Calculations on pentaniobium trisilicide in contact with silicon(111), with B segregated at the interface with r²SCAN yield an interface energy E_int of 1.24 J/m².
With r²SCAN, we obtain for ScSi on Ga2AsSb(001) an interface energy E_int of -0.73 J/m².